Crystal	Symmetry	Method	Theoretical band gap [eV]
Sr2YSbO6	Fm-3m	DFT-HSE06	5.50